DyZnAsO (P4/nmm, No. 129) / r²SCAN (remark: 4f moments left out) / net magnetic moment 0.00 μB per formula unit
La8Ru3I4 (R-3m) / PBEsol / total magnetic moment per formula unit 0.00 μB